We ran r²SCAN on double perovskite Ba2YIrO6 and found that its cell volume V is 583.2 Å³ and its number of formula units Z is 4.

We ran r²SCAN on triclinic Na2Mo2O7 (P-1, No. 2) and found that its unit-cell volume (22 atoms) is 289.1 Å³ and its volume per atom is 13.14 Å³.

When tetragonal FeCo3 (P4/mmm, No. 123) is calculated with PBEsol, the cell volume V (Z = 1) is 42.27 Å³.

When monoclinic CoMn3Te4 (C2/m, No. 12) is calculated with PBE, the cell volume (16 atoms) is 344.7 Å³.

We ran LDA on Au4In7Sb (Amm2) and found that its unit-cell volume (24 atoms) is 550.3 Å³.

We ran PBE on cubic Ti3Cu (Pm-3n, No. 223) and found that its conventional cell volume (8 atoms) is 124.8 Å³.

We ran r2SCAN+U on orthorhombic MnO2 (Pnma, No. 62) and found that its unit cell volume is 340.2 Å³ and its number of formula units Z is 12.

We ran r²SCAN on orthorhombic ScFeP (Pnma, No. 62) and found that its conventional cell volume is 173.4 Å³, its number of atoms in the cell is 12 and its volume per atom is 14.45 Å³.

We ran r2SCAN+D3 on hexagonal CeCo3B2 (P6/mmm, No. 191) and found that its volume of the conventional unit cell (6 atoms) is 64.98 Å³ and its volume per atom is 10.83 Å³.

We ran r²SCAN on tetragonal NaRhBi (P4/nmm, No. 129) and found that its cell volume (6 atoms) is 138.8 Å³ and its volume per atom is 23.13 Å³.

We ran r2SCAN+rVV10 on monoclinic W2O2Se5 (C2/c, No. 15) and found that its unit cell volume (Z = 4) is 803.5 Å³ and its volume per atom is 22.32 Å³.

We ran r²SCAN on rhombohedral Ca3Ru (R-3c, No. 167) and found that its cell volume V (hexagonal axes) is 843.4 Å³, its number of formula units Z is 6 and its volume per atom is 35.14 Å³.